Calculated properties

Ag3Ga2 [Pnma] by DFT (r2SCAN) -> unit cell volume (Z = 4) 352.2 Å³
orthorhombic Na₄SrPd [Cmcm, orthorhombic] by DFT (r2SCAN) -> volume of the conventional unit cell (Z = 4) 823.2 Å³
monoclinic CaNa₂I₄ [C2/m, monoclinic] by DFT (r2SCAN) -> unit cell volume (14 atoms) 534.9 Å³
NaCl-type cadmium(II) selenide by DFT (PBEsol) (remark: doubtful) -> cell volume V 177.6 Å³, number of formula units Z 4, volume per atom 22.20 Å³
triclinic CdFe₂SiO₆ [P1̄, triclinic] by DFT (PBE) -> conventional cell volume (20 atoms) 256.6 Å³
trigonal C₅Si₃ [P3m1, trigonal] by DFT (PBE) -> volume of the conventional unit cell 75.74 Å³, number of atoms in the cell 8, volume per atom 9.467 Å³
tetragonal BeCu₂PbTe₄ [I4̄, tetragonal] by PET-OMat-S (machine-learned potential) -> unit cell volume 452.7 Å³, number of atoms in the cell 16
m-hafnium(IV) oxide by DFT (PBEsol) (remark: doubtful) -> unit cell volume 137.1 Å³, number of formula units Z 4, volume per atom 11.42 Å³